Computed values

According to the study of a defect in HSE06 (with r²SCAN's lattice and size correction), Bi on the Mg site in alpha-Mg3N2 has a defect's deepest level by HSE06, from the nearer band edge of 1.00 eV.